{"formula": "LaCuSe₂", "sg": "P2₁/c, monoclinic", "xc": "HSEsol", "volume of the unit cell [Å³]": 361.4, "number of formula units Z": 4}
{"formula": "Ti6InGe", "sg": "P-6m2", "xc": "r2SCAN", "volume of the unit cell (8 atoms) [Å³]": 135.5}
{"formula": "TaNbW₆S₁₂Se₄", "sg": "Imm2, orthorhombic", "xc": "rVV10", "volume of the unit cell [Å³]": 940.2, "number of atoms in the cell": 48}
{"formula": "K₂HgTe", "sg": "Fm-3m, cubic", "xc": "r²SCAN+rVV10", "volume of the unit cell (16 atoms) [Å³]": 550.4, "volume per atom [Å³]": 34.40}
{"formula": "CsMg3ZnPAs2", "sg": "Pmm2", "xc": "PBEsol", "volume of the unit cell [Å³]": 197.1, "number of atoms in the cell": 8, "volume per atom [Å³]": 24.64}
{"formula": "BaSrLa₄Mg₂O₁₀", "sg": "I422, tetragonal", "xc": "r2SCAN", "volume of the unit cell [Å³]": 546.3, "number of formula units Z": 2}
{"formula": "vacancy-ordered double perovskite Rb2TiCl6", "sg": "Fm-3m", "xc": "PET-OMAD-S (machine-learned potential)", "volume of the unit cell [Å³]": 971.6, "number of formula units Z": 4, "volume per atom [Å³]": 26.99}
{"formula": "Ga₃S₄", "sg": "C2/m, monoclinic", "xc": "r²SCAN+rVV10", "volume of the unit cell [Å³]": 640.1, "number of formula units Z": 4}
{"formula": "ThBeSi", "sg": "P-6m2, hexagonal", "xc": "r²SCAN+rVV10", "volume of the unit cell [Å³]": 57.06, "number of formula units Z": 1}
{"formula": "PbRuO₃", "sg": "I4/mcm, tetragonal", "xc": "PBEsol", "volume of the unit cell (Z = 4) [Å³]": 241.3, "volume per atom [Å³]": 12.06}
{"formula": "In₃NPAs", "sg": "P3m1, trigonal", "xc": "r2SCAN", "volume of the unit cell [Å³]": 275.1, "number of formula units Z": 2, "volume per atom [Å³]": 22.92}
{"formula": "A15 Nb₃Rh", "xc": "MS-B86bl", "volume of the unit cell [Å³]": 135.3, "number of formula units Z": 2}
{"formula": "CaSe₂", "sg": "Pna2₁, orthorhombic", "xc": "OFR2", "volume of the unit cell [Å³]": 303.9, "number of atoms in the cell": 12, "volume per atom [Å³]": 25.33}
{"formula": "ZrOS", "sg": "Pnma", "xc": "HSE06", "volume of the unit cell [Å³]": 175.7, "number of atoms in the cell": 12}
{"formula": "NaLiHgTe₂", "sg": "I-4m2, tetragonal", "xc": "AM05", "volume of the unit cell [Å³]": 285.8, "number of formula units Z": 2}
{"formula": "AuAlSnSe₄", "sg": "P1, triclinic", "xc": "PBEsol", "volume of the unit cell [Å³]": 532.7, "number of atoms in the cell": 21, "volume per atom [Å³]": 25.37}
{"formula": "L12 HfPt₃", "sg": "Pm-3m, cubic", "xc": "SCAN", "volume of the unit cell (4 atoms) [Å³]": 61.93}
{"formula": "inverse Heusler Ti₂FeGa", "xc": "r2SCAN", "volume of the unit cell [Å³]": 221.0, "number of atoms in the cell": 16}
{"formula": "ScSnH₅", "sg": "Immm, orthorhombic", "xc": "r2SCAN", "volume of the unit cell [Å³]": 181.4, "number of formula units Z": 2}
{"formula": "Cd₈Te₆SeS", "sg": "F-43m, cubic", "xc": "PBEsol", "volume of the unit cell [Å³]": 2058, "number of formula units Z": 4}
{"formula": "Au₂CuSn₄", "sg": "R-3m, rhombohedral", "xc": "r2SCAN", "volume of the unit cell (hexagonal axes, Z = 3) [Å³]": 476.7}
{"formula": "ScV₂", "sg": "P6/mmm, hexagonal", "xc": "r2SCAN", "volume of the unit cell (3 atoms) [Å³]": 49.12}
{"formula": "Bi₄Co₃MnO₁₂", "sg": "P1, triclinic", "xc": "r2SCAN", "volume of the unit cell [Å³]": 234.6, "number of atoms in the cell": 20}
{"formula": "Pb₅SSeTe₃", "sg": "R3m, rhombohedral", "xc": "PBE0", "volume of the unit cell (hexagonal axes) [Å³]": 953.9, "number of formula units Z": 3}